First-principles data

1. Li2ZnGeSe4 [Pc]: r2SCAN meta-GGA bulk modulus 37 GPa
2. BaNbO2N [P4mm]: r2SCAN meta-GGA bulk modulus 105 GPa
3. Cu2TiTa3O11 [Cc]: r²SCAN+U bulk modulus 184 GPa
4. In4O5(NO3)2 [C2/c]: r²SCAN+rVV10 bulk modulus 35 GPa
5. Ag(AsF6)2 [P-1]: r²SCAN+rVV10 bulk modulus 24 GPa
6. Ba2Mg2B2TeO10 [Cmce]: r2SCAN meta-GGA bulk modulus 111 GPa
7. La4Rh4AlIn [C2/m]: SevenNet-l3i5 (machine-learned potential) bulk modulus 81 GPa
8. MgZnTi2O6 [R3]: r2SCAN meta-GGA bulk modulus 186 GPa
9. BaNiRuP2 [I-4m2]: r2SCAN meta-GGA bulk modulus 86 GPa
10. CuIn4 [P4/mmm]: r2SCAN meta-GGA bulk modulus 54 GPa
11. Sc6C2AsSe3 [C2/m]: r2SCAN meta-GGA bulk modulus 105 GPa
12. LaYCu2Si2 [P-3m1]: r2SCAN meta-GGA bulk modulus 94 GPa